Simulation summary

| Formula | Symmetry | Method | Result |
|---|---|---|---|
| Ti2CoAl3 | P6_3/mmc | r2SCAN | electrons per atom (filled shells, Ti 3d) 2.9; band centre from the Fermi level (filled shells, Ti 3d) -1.40 eV; electrons per atom (filled shells, Co 3d) 8.0; band centre from the Fermi level (filled shells, Co 3d) -1.68 eV; electrons per atom (filled shells, Al 3p) 2.5; band centre from the Fermi level (filled shells, Al 3p) -3.38 eV |
| CuZn3InS5 | P1 | r2SCAN | electrons per atom (filled shells, In 5p) 1.6; electrons per atom (filled shells, S 3p) 5.0; band centre from the valence band top (filled shells, S 3p) -3.61 eV |
| Cs3LaBi2O6 | P-3m1 | r²SCAN+rVV10 | electrons per atom (filled shells, Cs 5p) 5.9; band centre from the valence band top (filled shells, Cs 5p) -6.95 eV; electrons per atom (filled shells, La 5d) 1.3; band centre from the valence band top (filled shells, La 5d) -2.10 eV; electrons per atom (filled shells, La 4f) 0.3; band centre from the valence band top (filled shells, La 4f) -1.14 eV |
| TaNiS5 | Cmcm | r²SCAN+rVV10 | electrons per atom (filled shells, Ni 3d) 8.5; band centre from the Fermi level (filled shells, Ni 3d) -2.64 eV; electrons per atom (filled shells, Ta 5d) 3.7; electrons per atom (filled shells, S 3p) 4.4; band centre from the Fermi level (filled shells, S 3p) -3.13 eV |